Calculated properties

At the r²SCAN+rVV10 level, K2LaUS4 [P2/m] shows a net magnetization of 0.16 T.
According to DFT-r2SCAN, the Ba3Hf2TiO9(01-11) surface [P-3m1] (Ba3O3-terminated, with Hf2TiO6 beneath, from the bulk band edges) has an E_vac − E_VBM of 3.66 eV.
At the N12 level, KInO2 [P63/mmc] shows a frequency of the lowest Γ-point optical mode (negative values denote imaginary frequencies) of 57.69 cm^-1, an average high-frequency dielectric constant of 3.706, an isotropically averaged refractive index n(λ → ∞) of 1.925 and a birefringence n∥ − n⊥ relative to the optic axis of -0.175.
According to r²SCAN+rVV10, beta-bismuth monoiodide [C2/m] has an elastic stiffness constant C11 of 22.4 GPa, an elastic stiffness constant C12 of 15.4 GPa, an elastic stiffness constant C13 of 8.6 GPa, an elastic stiffness constant C22 of 47.2 GPa, an elastic stiffness constant C23 of 3.9 GPa and an elastic stiffness constant C33 of 28.9 GPa.
At the DFT-r2SCAN level, SrScPt2In [I-4m2] shows a nearest-neighbour spacing d(Pt–Pt) of 2.65 Å, a distance between the nearest platinum and indium atoms of 2.75 Å, a distance between the nearest scandium and platinum atoms of 2.75 Å and a distance between the nearest strontium and platinum atoms of 3.35 Å.
According to DFT-r2SCAN, Rb2YSbTe4 [P2/m] has an atomic volume of 37.8 A^3/atom.
At the r²SCAN with HSE06's shift level, a-Ga2O3-SnO2 (41.3 mol% SnO2, balance Ga2O3) (remark: a learned potential made the glass) shows a refractive index at 633 nm of 1.966.
At the DFT-r2SCAN level, Pt2B [Pnma] shows an imaginary part of the interband dielectric function at 0.5 eV of 33, an imaginary part of the interband dielectric function at 0.75 eV of 27, an imaginary part of the interband dielectric function at 1 eV of 19, an imaginary part of the interband dielectric function at 1.25 eV of 15, an imaginary part of the interband dielectric function at 1.5 eV of 19 and an imaginary part of the interband dielectric function at 2 eV of 17.